First-principles data

Sr3Fe2MoO9 [C2/m]; r²SCAN+U (remark: has imaginary modes); lowest phonon frequency ω_min (imaginary shown as negative) -37 1/cm; maximum phonon wavenumber 824 1/cm
tetragonal BaNd₄Os₅Si₁₅ [I4, no. 79]; r²SCAN; atomic volume 18.2 Å3/atom
cubic Fr₂TlYI₆ [Fm3̄m, no. 225]; r²SCAN+rVV10; atomic volume 49.7 Å3/atom
Hf8Ni4As3P [Cm]; r²SCAN; atomic volume 16.8 Å3/atom
Pd5InAs [P4/mmm]; r²SCAN; worst-axis ρ0λ 38.3 ×10⁻¹⁶ Ω m²
fcc Au(110)/rhombohedral RbSmS₂(101̄4) stack; r²SCAN+rVV10 with HSE06 band edges (remark: this method failed a lab check: a barrier's change between two metals on one substrate; 4f levels left out); Schottky barrier height for electrons 1.03 eV; Schottky barrier height for holes 2.06 eV
CaAu3Ga4 [P4/mmm]; r²SCAN; spectral reflectance R(λ) at 450 nm 64 %; spectral reflectance R(λ) at 550 nm 63 %; spectral reflectance R(λ) at 633 nm 66 %; spectral reflectance R(λ) at 650 nm 69 %
monoclinic Al₂SeS₂ [C2/m, no. 12]; r²SCAN+rVV10 shifted to the HSE06 gap; photon energy hν at the 1 per micron onset of direct absorption 3.11 eV; computed excess of the optical onset over the energy gap 0.24 eV; photon energy hν at the 10 per micron onset of direct absorption 3.99 eV; direct-transition absorption coefficient α(589 nm) 0.00 per μm; photovoltaic efficiency limit of a 0.5 μm film from direct optical transitions 2.2 %
roquesite (copper indium disulfide), point defect P_S, 1 in 16; r²SCAN; cell length a 5.510 angstrom; c-axis lattice parameter 11.19 angstrom; ⟨d⟩ from the doped site to its 4 NNs 2.355 angstrom; lattice volume change on a per-atom basis 0.096 %
tetragonal Sr₂MnO₃F [P4/nmm, no. 129]; r²SCAN+U; net magnetization 0.00 μ_B/atom
trigonal RbLiNpBr₆ [P3̄1c, no. 163]; r²SCAN+rVV10; formation energy per atom -1.75 eV/atom
trigonal diarsenic triselenide [P3̄m1, no. 164], two-dimensional structure, 2 layers; LDA; cleavage energy 0.21 J m⁻²
Ag3Zn2Al6 [R-3m]; r²SCAN; plasma frequency 7.14 eV; Fermi velocity vF (rms) 10.2 ×10⁵ m/s; ρ0 × λ 10.5 ×10⁻¹⁶ Ω m²; minimum plasma energy ħω_p 5.68 eV; highest plasma frequency ωp in any direction 7.77 eV; resistivity scaling figure of merit ρλ for the best axis 9.01 ×10⁻¹⁶ Ω m²
monoclinic BaLaAs₂Se₆ [P2₁/c, no. 14]; r²SCAN+rVV10; mean Bader charge on barium atoms 1.46 e; mean Bader charge on lanthanum atoms 1.84 e; mean Bader charge on arsenic atoms 0.60 e; mean Bader charge on selenium atoms -0.75 e
orthorhombic NbAuB [Cmcm, no. 63]; r²SCAN; interband contribution to ε2 at 0.5 eV 56; interband contribution to ε2 at 0.75 eV 41; interband contribution to ε2 at 1 eV 37; interband contribution to ε2 at 1.25 eV 30; interband contribution to ε2 at 1.5 eV 25; interband contribution to ε2 at 2 eV 18
tetragonal Sc₅Rh₄Sn [P4/mmm, no. 123]; r²SCAN; mean Bader charge on scandium atoms 1.54 e; mean Bader charge on rhodium atoms -1.65 e; mean Bader charge on tin atoms -1.08 e